{"compound": "Nb2FePt", "space_group": "P4/mmm, No. 123", "method": "r2SCAN meta-GGA", "imaginary part of the dielectric constant due to interband transitions at 3 eV": 19, "imaginary part of the dielectric constant due to interband transitions at 5 eV": 12}
{"compound": "Ag2Ga2SeS3", "space_group": "C2, No. 5", "method": "r2SCAN meta-GGA", "highest thickness-shear piezoelectric coupling K² [%]": 5.0, "largest thin-film piezoelectric coefficient e_31,f [C/m²]": 0.39, "largest energy harvesting figure of merit e_31,f²/ε [GPa]": 1.8}
{"compound": "Sr2Pd3Bi2", "space_group": "C2/m, No. 12", "method": "r2SCAN+rVV10", "bulk modulus B [GPa]": 67}
{"compound": "Sr5CaRu3H18", "space_group": "Imm2, No. 44", "method": "r2SCAN meta-GGA", "bulk modulus B [GPa]": 54}
{"compound": "Pb4CdS5", "space_group": "R-3m, No. 166", "method": "r2SCAN meta-GGA", "mean atomic volume [Å^3/atom]": 25.3}
{"compound": "NbTa2Ru3", "space_group": "Cmmm, No. 65", "method": "DFT-LDA", "remark": "doubtful: it includes the strain energy of another functional's geometry", "mixing energy relative to NbTa5 and NbRu5 in the Cmmm structure [meV/atom]": -142.4}
{"compound": "Ca3Pd3Al", "space_group": "Cmcm, No. 63", "method": "r2SCAN meta-GGA", "Bader volume averaged over Ca sites [Å3]": 14.9, "Bader volume averaged over Pd sites [Å3]": 32.1, "Bader volume averaged over Al sites [Å3]": 15.5}
{"compound": "CsFeNpS3", "space_group": "Cmcm, No. 63", "method": "r2SCAN+rVV10", "spin polarization at the Fermi level [%]": -100}
{"compound": "Sb2Te3(0001) [R-3m] with a Ni2Si(101) [Pnma] overlayer", "method": "r2SCAN+rVV10", "minimum distance across the interface d_min [Å]": 2.40, "interface dipole [eV]": 0.53}
{"compound": "Sr3Ti2O7(001) [I4/mmm] with a MgAl2O4(100) [Fd-3m] overlayer", "method": "r2SCAN+rVV10", "minimum distance across the interface d_min [Å]": 1.80}
{"compound": "Au2O3", "space_group": "Fdd2", "system": "temperature: 300", "method": "Boltzmann equation in the hybrid HSE06", "mean phonon thermal conductivity at 300 K from Boltzmann transport with the HSE06 hybrid functional [W m⁻¹ K⁻¹]": 44.15, "lattice contribution to the thermal conductivity at 300 K, minimized over direction (Boltzmann equation, HSE06 hybrid functional) [W m⁻¹ K⁻¹]": 23.24, "max-to-min anisotropy ratio of the phonon thermal conductivity at 300 K from HSE06 BTE calculations": 2.65, "average fractional linewidth Γ/ω at T = 300 K from the HSE06 phonon BTE [%]": 0.50, "relative coherence contribution to the lattice thermal conductivity at 300 K (BTE, HSE06) [%]": 1.42}
{"compound": "CaCu2F6", "space_group": "C2/m", "method": "r2SCAN meta-GGA", "remark": "without LO-TO splitting", "ω_max(Γ) [cm^-1]": 510}
{"compound": "Hf3Zr3PtCu", "space_group": "R3", "method": "r2SCAN+rVV10", "mean atomic volume [Å^3/atom]": 19.6}
{"compound": "In2AlGaSe6", "space_group": "P1, No. 1", "method": "HSE06 hybrid DFT", "D_calc [g/cm^3]": 4.745, "average nearest-neighbor distance ⟨d_NN⟩ [Å]": 2.413, "lattice parameter a [Å]": 6.817, "cell length b [Å]": 6.920, "lattice parameter c [Å]": 7.058, "mean nearest-neighbour (NN) distance of aluminum for a coordination number of 4 [Å]": 2.408}
{"compound": "Ag3IO6", "space_group": "C2/m, No. 12", "method": "r2SCAN meta-GGA", "minimum I–O interatomic distance [Å]": 1.85, "minimum Ag–O interatomic distance [Å]": 2.05}
{"compound": "SnSiSe3", "space_group": "P-31m", "method": "r2SCAN+rVV10", "imaginary part of the dielectric constant due to interband transitions at 3 eV": 7.7, "imaginary part of the dielectric constant due to interband transitions at 5 eV": 11}
{"compound": "Cu3Mn(SeO3)4", "space_group": "P-1, No. 2", "method": "r2SCAN+SOC", "Mn orbital moment for magnetization along [0.39 1 0.47] [μ_B]": -0.004, "Mn orbital moment for magnetization along [0.07 −0.73 1] [μ_B]": -0.003}
{"compound": "zinc-blende AlSb", "method": "r2SCAN meta-GGA", "Fröhlich coupling constant α_h": 0.13, "electron polaron coupling constant α": 0.12}
{"compound": "C24H20BRb", "space_group": "I-42m, No. 121", "system": "CB electrons", "method": "r2SCAN+SOC", "maximum PF/τ at 300 K [×10¹⁰ W/(m K² s)]": 6.0, "maximum PF/τ at 600 K [×10¹⁰ W/(m K² s)]": 6.7, "maximum PF/τ at 900 K [×10¹⁰ W/(m K² s)]": 6.8}
{"compound": "CaFeIn5", "space_group": "P4/mmm", "method": "r2SCAN meta-GGA", "E_form [eV per atom]": -0.20}
{"compound": "ScAgTiSe4", "space_group": "Imma", "method": "r2SCAN meta-GGA", "E_form [eV per atom]": -1.28}
{"compound": "LiAlO2", "space_group": "P63/mmc", "method": "HSE06 hybrid DFT", "electron effective mass m* [mₑ]": 0.50}
{"compound": "Ca3Au4", "space_group": "R-3, No. 148", "system": "(11-20) facet, top layer Ca, then Au", "method": "r2SCAN meta-GGA", "workfunction [eV]": 2.76}
{"compound": "KrF2", "space_group": "I4/mmm", "system": "at 4 GPa", "method": "HSE06+D3(BJ)", "calculated E_gap [eV]": 5.16}
{"compound": "Ba4YRe2O12", "space_group": "R-3m", "method": "r2SCAN meta-GGA", "Ba 5d partial density of states at the Fermi level per eV per Ba atom": 0.088, "Y 4d partial density of states at the Fermi level per eV per Y atom": 0.14, "Re 5d partial density of states at the Fermi level per eV per Re atom": 1.43, "O 2p partial density of states at the Fermi level per eV per O atom": 0.14}
{"compound": "MgHgSi2As4", "space_group": "I-4, No. 82", "system": "absolute temperature 600 K", "method": "r2SCAN meta-GGA", "Λ_median of heat-carrying phonons [nm]": 17, "median heat-carrier speed [km s⁻¹]": 1.9, "median relaxation time of heat-carrying phonons [ps]": 8.6}
{"compound": "Y4BS3", "space_group": "Cmmm, No. 65", "method": "r2SCAN meta-GGA", "⟨q_Bader⟩(Y) [e]": 1.77, "⟨q_Bader⟩(B) [e]": -2.38, "⟨q_Bader⟩(S) [e]": -1.57}
{"compound": "A15 V3Si", "space_group": "Pm-3n, No. 223", "system": "(100) facet, top layer half a plane of V, then V2Si", "method": "r2SCAN meta-GGA", "surface energy [J m-2]": 2.55}
{"compound": "CeNi5B2", "space_group": "Immm, No. 71", "method": "r2SCAN meta-GGA", "imaginary part of the dielectric constant due to interband transitions at 3 eV": 14, "imaginary part of the dielectric constant due to interband transitions at 5 eV": 5.9}
{"compound": "NiCoP2O7", "space_group": "C2", "method": "HSE06 hybrid DFT", "largest magnitude of the magnetisation integrated over one Co-centred atomic sphere [μ_B]": 2.65, "largest magnitude of the magnetisation integrated over one Ni-centred atomic sphere [μ_B]": 1.75}
{"compound": "Ba2Pd6AgSb", "space_group": "C2/m, No. 12", "method": "r2SCAN meta-GGA", "bare Drude plasma energy [eV]": 2.62, "smallest eigenvalue of the unscreened plasma frequency tensor [eV]": 2.01, "solar absorptivity of the opaque material [%]": 48, "visible light transmittance of a 10 nm film [%]": 25, "hyperbolic bandwidth [eV]": 0.00, "average interband dielectric loss factor ε″ over the 800–2500 nm band": 24}
{"compound": "TiPd6Sn", "space_group": "P4/mmm", "method": "r2SCAN meta-GGA", "Ti 3d electron count per atom (filled states)": 2.6, "DOS-weighted average of E − E_F over occupied Ti 3d states [eV]": -2.78, "Pd 4d electron count per atom (filled states)": 9.3, "DOS-weighted average of E − E_F over occupied Pd 4d states [eV]": -3.22, "Sn 5s electron count per atom (filled states)": 1.4, "DOS-weighted average of E − E_F over occupied Sn 5s states [eV]": -7.84}